Computed values

Calculations on TaSi3Ge4 (P-43m) with revTPSS yield a volume of the conventional unit cell (8 atoms) of 181.6 Å³.
Calculations on Al4P3As (R3m) with r2SCAN meta-GGA yield a unit cell volume (hexagonal axes) of 505.3 Å³ and a number of formula units Z of 3.
Calculations on NaSbSe2 (R-3m) with r2SCAN meta-GGA yield a cell volume (hexagonal axes) of 310.1 Å³ and a number of atoms in the cell of 12.
With r2SCAN meta-GGA, we obtain for elpasolite Cs2NaYCl6 a unit cell volume of 1238 Å³ and a number of atoms in the cell of 40.